Simulation summary

With DFT-r2SCAN, we obtain for Nb2In4Al (P4/mbm, No. 127) (slab: large) (remark: +1.09 eV on another face) an E_ads(H) − E_ads(N) (r2SCAN) of 0.70 eV.